Calculated properties

ScGe2NbO8 (I-4m2, #119)
functional: PBEsol
unit cell volume: 268.3 Å³
number of formula units Z: 2

CaCN2 (R-3m)
functional: AM05
volume of the conventional unit cell (hexagonal axes, Z = 3): 173.6 Å³